DFT results

| formula | space group | system | theory | result |
|---|---|---|---|---|
| Sc3SiSe2 | Immm, #71 | - | r2SCAN meta-GGA | line resistivity at 8 nm linewidth and 300 K (square cross-section, r2SCAN) 28.7 uOhm cm |
| Ba2PdCu | P63/mmc, #194 | - | r2SCAN meta-GGA | phonon-limited resistivity at 300 K along the most conductive direction (r2SCAN, with any spin-orbit correction) 28.58 uOhm cm |
| HfPt2Al | Fm-3m | - | r2SCAN meta-GGA | enthalpy of formation -1.1 eV per atom |
| Ca2Bi2AlBO8 | Cm, #8 | - | r²SCAN+D3(BJ) | mean electronic dielectric constant ε∞ 4.007; directionally averaged long-wavelength refractive index 2.002 |
| NaNO2 | Imm2, #44 | - | r2SCAN meta-GGA | one-dimensional rms displacement of Na atoms at 298 K 0.144 Å; one-dimensional rms displacement of N atoms at 298 K 0.143 Å; one-dimensional rms displacement of O atoms at 298 K 0.155 Å |
| TiRhIrGe | I-4m2, #119 | - | r2SCAN meta-GGA | Ge-site Vzz 3.01 ×10²¹ V/m²; EFG asymmetry parameter η at the Ge site 0.00; modulus of the germanium nuclear quadrupole coupling e²Qq/h 14.2 MHz; frequency of the uppermost Ge NQR line 2.37 MHz |
| Mn2Ni3Ir3 | Pmmm, #47 | iridium-193 Mössbauer spectra | r2SCAN meta-GGA | mean isomer shift δ with respect to metallic iridium 0.82 mm/s |
| Rh1.524Ir0.476P | Fm-3m, #225 | randomly substituted solid solution | r2SCAN meta-GGA | mixing energy -2.5 meV per atom; ΔH_mix/[x(1 − x)] -0.021 eV per shared site; ρ_calc 11.05 g cm⁻³; excess volume relative to Vegard's law 0.0 % |
| LaCrO4(OH) | P21/c | - | r2SCAN meta-GGA | wavenumber of the highest-lying longitudinal polar phonon 3718 cm-1 |
| SnC | P63mc, #186 | -0.8% uniaxial strain along [11-20] | SevenNet-0 (machine-learned potential) | ΔE vs. the undeformed cell 0.661 meV per atom; axial stress under uniaxial loading (tensile positive) -1.615 GPa |
| Tl2CrCl5 | P4/mmm | - | r²SCAN+U+rVV10 | number of electrons in occupied 6s states per Tl atom 2.0; Tl 6s-band center vs. VBM (occupied states) -2.84 eV; number of electrons in occupied 6p states per Tl atom 0.7; number of electrons in occupied 3d states per Cr atom 4.5; Cr 3d-band center vs. VBM (occupied states) -2.40 eV; number of electrons in occupied 3p states per Cl atom 5.4 |
| RuAs3O7 | Cmcm, #63 | - | HSE06 hybrid DFT | computed energy gap 0.0 eV |